{"compound": "pyrochlore Lu₂Ru₂O₇", "system": "O 1s core-level photoemission, reference: IrO2, in space group 136", "method": "DFT (r2SCAN)", "initial state part of the shift [eV]": -1.30}
{"compound": "La2NiO4", "space_group": "Cmce", "system": "Ni 2p core level, reference: NiAl, in space group 221", "method": "DFT (r2SCAN)", "initial state part of the shift [eV]": -0.44}
{"compound": "La₄Ti₃O₁₂", "space_group": "R3̄", "system": "La 3d core-level photoemission, reference: fcc lanthanum, in space group 225", "method": "DFT (r2SCAN)", "initial state part of the shift [eV]": -3.18}